| formula | symmetry | functional | remark | ΔHf [eV atom⁻¹] | experiment |
|---|---|---|---|---|---|
| CdHgZn3S5 | R3m | DFT-HSE06 | doubtful: it includes the strain energy of another functional's geometry | -0.7 | - |
| tetragonal Ti2Zn3 | #83 | DFT-r2SCAN | - | -0.2 | - |
| tetragonal BaZn2P2 | #139 | MACE-MPA-0 (machine-learned potential) | - | -0.7 | - |
| β-cadmium tellurite | - | vdW-DF3-opt2 | - | -1.2 | CdTeO3 (amorphous): formation enthalpy -618 kJ/mol |
| HfAlSe | P4/nmm | DFT-HSE06 | - | -0.9 | - |
| orthorhombic palladium diselenide | #61 | vdW-DF2 | - | -0.3 | - |
| LiTePSe | R3m | DFT-HSE06 | doubtful: it includes the strain energy of another functional's geometry | -0.2 | - |
| monoclinic Ag2Ga3AlO6(OH)2 | #6 | DFT-r2SCAN | - | -1.7 | - |